| Crystal | Symmetry | System | Theory | Remark | Result |
|---|---|---|---|---|---|
| Ag2TeO3 | P21/c, No. 14 | tellurium vacancy, equilibrated with the crystal's decomposition phases | r2SCAN with HSE06 band edges | further charges may be stable | defect formation energy E^f for a mid-gap Fermi level 2.98 eV |
| Ca3LaTa4C2N6 | R-3m | - | r2SCAN meta-GGA | - | crystallographic density D_x 8.92 g cm⁻³; energy relative to the most stable decomposition products 143 meV/atom; cohesive energy 6.53 eV per atom; density of states at the Fermi level 0.27 per eV per atom |
| ordered Ba0.5Ca0.5Te | R-3m, No. 166 | evaluated at temperature T = 600 K | r2SCAN+rVV10 | - | cubic anharmonic force as a percentage of the harmonic force at classical thermal displacements 29; percentage share of four-phonon interactions in the scattering of heat-conducting phonons 18; coherences' conductivity κ_C as a percentage of total lattice thermal conductivity 5 |
| LaPd4Au(311) | F-43m, No. 216 | - | r2SCAN meta-GGA | - | E_surf 1.37 J/m^2 |
| α-SrSiO3 | C2/c | at 600 K | r2SCAN meta-GGA | - | cubic anharmonic force as a percentage of the harmonic force at classical thermal displacements 20; percentage share of four-phonon interactions in the scattering of heat-conducting phonons 14; coherences' conductivity κ_C as a percentage of total lattice thermal conductivity 27 |
| RbSb | P212121, No. 19 | - | r2SCAN+rVV10 shifted to the HSE06 gap | - | refractive index n along [100] at λ = 589 nm 3.45; refractive index at 589 nm for light polarized along b 2.92; refractive index along the c axis at 589 nm 3.17 |
| Ca3Y2TaN6 | C2/m | - | r2SCAN meta-GGA | - | magnetization 0.025 T; Fermi-level spin polarization -33 % |
| Ga2Sn2Bi(100) | P4/mbm, No. 127 | 8.6 Å thick film | HSE12s | - | E_vac − E_F 4.26 eV |
| YIn3Se6 | R3 | - | r2SCAN meta-GGA | - | shear modulus 19 GPa; Young's modulus of elasticity 53 GPa |
| LaScNi2Sn2 | P-3m1, No. 164 | at 3 GPa | HISS | - | DOS near E_F (about ±0.2 eV) 0.284 states/eV per atom |
| AgSn2Bi3 | R-3m, No. 166 | - | r2SCAN+rVV10 | - | magnetization M 0.00 μB per atom |
| RbMnVBr6(11-20) | P312, No. 149 | 6.7 Å thick film | r2SCAN meta-GGA | - | surface ionisation energy 6.45 eV |
| Rb2YbCdAs2 | P-4m2, No. 115 | - | r2SCAN+rVV10 | - | average net Bader charge per Rb atom 0.72 e; average net Bader charge per Yb atom 1.35 e; average net Bader charge per Cd atom 0.20 e; average net Bader charge per As atom -1.50 e |
| Ce2AcUO8 | Pmmm | - | HSE06 hybrid DFT | - | calculated smallest direct gap 2.22 eV |
| YCrGe3 | P63/mmc, No. 194 | - | r2SCAN meta-GGA | - | magnetization M 0.00 μB per atom |
| Cs2PdBr3Cl | Amm2, No. 38 | - | r2SCAN + spin-orbit coupling | - | r2SCAN band gap with spin-orbit coupling 1.59 eV |
| ordered Sn2Se0.5S2.5 | C2/m, No. 12 | - | HSE06 hybrid DFT | - | calculated energy gap 0.00 eV |
| Na2CdBr4 | Cmmm | - | r2SCAN+rVV10 | - | effective electron mass in the c direction 0.34 m_0; electron m* (∥ b) 0.41 m_0; a-axis electron effective mass 0.42 m_0 |
| ordered W0.75Mo0.25Te1.5Se0.5 | P-6m2, No. 187 | - | r2SCAN+rVV10 | - | mean phonon frequency 157 cm-1; θ_D (from mean phonon frequency) 302 K; largest phonon DOS gap 0 cm-1; vibrational zero-point energy 29.3 meV/atom; isochoric specific heat capacity (298 K) 0.180 J g⁻¹ K⁻¹ |
| Sr3Al4O9 | P-1, No. 2 | - | r2SCAN meta-GGA | - | elastic stiffness constant C45 0.6 GPa; elastic stiffness constant C46 0.0 GPa; elastic stiffness constant C56 10.8 GPa |
| CeRu2B2 | Fddd, No. 70 | - | r2SCAN meta-GGA | - | real dielectric function ε_1(633 nm) 6.3; absorptive part ε_2 of the complex permittivity for 633 nm light 24 |
| SrCdAsI | R-3m | - | r2SCAN+D3(BJ) | - | lattice constant a 4.509 Å; lattice constant c 43.98 Å; crystallographic density D_x 5.172 g cm⁻³; average nearest-neighbor distance 2.977 Å; shortest Cd nearest-neighbour distance 2.740 Å; longest Cd bond length in the first coordination shell 2.807 Å |
| Sn3PtS6Se2 | P3m1, No. 156 | [11-20] axis strained uniaxially by -1.2% | r2SCAN+D3(BJ) | - | mean atomic volume 22.7 Å³ per atom |
| Hf5MoRu4 | P4/mmm | (101) surface, 12.6 Å film | r2SCAN+SOC | - | DOS near E_F (about ±0.2 eV) 0.521 states/eV per atom |